keutschite (Cu2AgAsS4) was studied in r2SCAN meta-GGA, where its conventional cell volume (16 atoms) equals 311.0 Å³. Within r2SCAN meta-GGA, WRhPt2 (I-4m2) is found to have a unit cell volume (Z = 2) of 118.6 Å³ and a volume per atom of 14.83 Å³. α-sodium iridate was studied in LAK, where its unit cell volume equals 271.7 Å³ and its number of formula units Z equals 4. trigonal Mo2Sn2SSe7 (P3m1) was studied in rev-vdW-DF2, where its conventional cell volume equals 273.5 Å³, its number of formula units Z equals 1 and its volume per atom equals 22.79 Å³. Within DFT (PBEsol), ThPd (Pnma) is found to have a unit-cell volume (8 atoms) of 188.3 Å³. Within r²SCAN+rVV10, orthorhombic AlAgTeSe (I2_12_12_1) is found to have a volume of the conventional unit cell of 434.6 Å³ and a number of atoms in the cell of 16. monoclinic Cu2SrF8 (C2/m) was studied in r²SCAN+rVV10, where its unit cell volume (22 atoms) equals 301.6 Å³ and its volume per atom equals 13.71 Å³. rhombohedral thorium nitride fluoride (R-3m) was studied in optPBE-vdW, where its unit cell volume (hexagonal axes, 18 atoms) equals 288.2 Å³. hexagonal molybdenum ditelluride was studied in rVV10, where its conventional cell volume (Z = 2) equals 160.3 Å³. Within PET-OMat-S (machine-learned potential), tetragonal Tl2AsBi (I-42d) is found to have a cell volume of 596.5 Å³ and a number of atoms in the cell of 16. Within MACE-MPA-0 (machine-learned potential), orthorhombic WAl (Cmm2) is found to have a unit cell volume (12 atoms) of 185.5 Å³. BaCaSeTe (R3m) was studied in PET-MAD-S 1.6 (machine-learned potential), where its cell volume (hexagonal axes) equals 411.0 Å³ and its number of atoms in the cell equals 12. IrNiSi (F-43m) was studied in r²SCAN+rVV10, where its unit-cell volume (12 atoms) equals 160.0 Å³. Within DFT (PBEsol), tetragonal Ni4Pd5Co4 (I4/m) is found to have a unit cell volume (Z = 2) of 316.0 Å³ and a volume per atom of 12.15 Å³. Within r²SCAN+rVV10, tetragonal SnInTlZnP4 (I-4) is found to have a cell volume V of 388.4 Å³, a number of atoms in the cell of 16 and a volume per atom of 24.28 Å³. tetragonal Zn3Ni4Fe (P4/mmm) was studied in DFT (PBEsol), where its unit cell volume equals 90.66 Å³, its number of atoms in the cell equals 8 and its volume per atom equals 11.33 Å³. Within LDA+U, monoclinic C5FeSe5 (C2/c) is found to have a cell volume V of 903.2 Å³, a number of formula units Z of 4 and a volume per atom of 20.53 Å³. VSiO4 (I41/amd) was studied in r2SCAN meta-GGA, where its unit cell volume equals 229.0 Å³, its number of atoms in the cell equals 24 and its volume per atom equals 9.540 Å³. Within DFT (PBE), rhombohedral cadmium sulfide (R3m) is found to have a unit cell volume (hexagonal axes, Z = 9) of 408.1 Å³. Within r2SCAN meta-GGA, rhombohedral NbTaC2 (R-3m) is found to have a unit cell volume (hexagonal axes) of 134.2 Å³, a number of atoms in the cell of 12 and a volume per atom of 11.18 Å³. R8 silicon (R-3) was studied in GFN1-xTB (tight binding), where its unit-cell volume (hexagonal axes, 24 atoms) equals 477.3 Å³. cubic CdCu4Er (F-43m) was studied in r2SCAN meta-GGA, where its conventional cell volume (Z = 4) equals 359.3 Å³. orthorhombic Sn3CoEu (Cmmm) was studied in PBE+U, where its unit cell volume equals 506.6 Å³, its number of formula units Z equals 4 and its volume per atom equals 25.33 Å³. Within PET-OMat-S (machine-learned potential), orthorhombic Fe14MnSi (Cmmm) is found to have a unit cell volume (Z = 2) of 361.2 Å³ and a volume per atom of 11.29 Å³. orthorhombic NbRbS3 (Amm2) was studied in SevenNet-l3i5 (machine-learned potential), where its volume of the unit cell equals 252.6 Å³ and its number of formula units Z equals 2. Within HSE06 hybrid DFT, LaCu5F8 (I-4m2) (remark: doubtful: two programs disagree under PBEsol) is found to have a unit-cell volume (28 atoms) of 439.6 Å³. orthorhombic InLi2 (Cmcm) was studied in r2SCAN meta-GGA, where its conventional cell volume equals 223.3 Å³ and its number of formula units Z equals 4. hexagonal ScHSe (P-6m2) was studied in r2SCAN meta-GGA, where its unit-cell volume (3 atoms) equals 41.67 Å³ and its volume per atom equals 13.89 Å³. Within mBEEF, Pd4Te3Se5 (P3m1) is found to have a conventional cell volume of 257.9 Å³, a number of formula units Z of 1 and a volume per atom of 21.49 Å³. cubic perovskite BaNbO3 (Pm-3m) was studied in vdW-DF-cx, where its unit cell volume (5 atoms) equals 68.55 Å³. Tl5I4Br (Immm) was studied in r²SCAN+rVV10, where its volume of the conventional unit cell equals 814.6 Å³ and its number of formula units Z equals 2. cubic trinickel silicide (Fm-3m) was studied in DFT (PBEsol), where its volume of the unit cell equals 167.2 Å³ and its number of atoms in the cell equals 16.